DFT results

r2SCAN run on hexagonal La5Pb3Se (P6_3/mcm) finished: shortest La–Se bond length = 3.03 Å, shortest La–Pb bond length = 3.36 Å